Simulation summary

| Crystal | Symmetry | Method | Electron Fröhlich coupling constant | Polaron binding energy E_pol (electron) [meV] | Polaronic electron mass [m_e] | Hole Fröhlich coupling constant | Stabilisation energy of the hole polaron [meV] | ⟨ħω_LO⟩ [meV] |
|---|---|---|---|---|---|---|---|---|
| zinc tin phosphide (ZnSnP2) | P-4m2 | r²SCAN | 0.129 | 5.3 | 0.18 | 0.181 | 7.4 | 41 |